monoclinic Zn$_2$Ge$_3$O$_8$ (C2/m, no. 12), T/K = 600
functional: r2SCAN
intragrain lattice thermal conductivity along a for a grain size of 100 nm: 3.0 W/mK
single-grain lattice thermal conductivity κ$_l$ (b axis, 100 nm grain): 4.1 W/mK
lattice thermal conductivity along the c axis within a single 100 nm grain: 4.8 W/mK

tetragonal BaPd$_2$Sb$_2$ (I4/mmm, no. 139)
functional: r2SCAN+rVV10
d$_{NN}$(Pd–Sb): 2.70 Å
d$_{NN}$(Ba–Sb): 3.53 Å